According to r2SCAN, orthorhombic YPdAu2 in Fmmm has a states at Fermi level with spin-orbit coupling of 0.34 per eV per atom.

According to r2SCAN, tetragonal Pd9Al2Sb in P4/mmm has an electrons per atom (filled shells, Sb 5p) of 3.0 and a band centre from the Fermi level (filled shells, Sb 5p) of -4.87 eV.

According to r2SCAN, cubic NbCoNiAl in F-43m has a nearest neighbours (Co–Al) of 2.58 Å, a nearest neighbours (Nb–Co) of 2.58 Å and a nearest neighbours (Nb–Ni) of 2.58 Å.

According to r2SCAN+rVV10, a tetragonal Cu2MgSnTe4(110) slab in P-42m (MgSnTe2-terminated, with Cu2Te2 beneath) has a work function of 5.0 eV.

According to MACE-MPA-0 (machine-learned potential), CaPtPb2O6 in Cmmm has a lowest optical phonon at the zone centre (negative if imaginary) of 64.68 cm⁻¹.

According to r2SCAN, CsRb2IrH6 in Fm-3m has an energy above hull of 16 meV/atom, a cohesive energy of 2.76 eV/atom, a density of 4.78 g/cm³ and a formation energy with spin-orbit coupling of -0.427 eV/atom.

At the rev-vdW-DF2 level, downeyite (selenium dioxide) (at 1.5 GPa) shows a median energy of the optical transitions of 6.235 eV.

According to PBEsol, cubic LiZrPtIn in F-43m (-1% biaxial strain in the (001) plane) has a volume of 17 Å³/atom.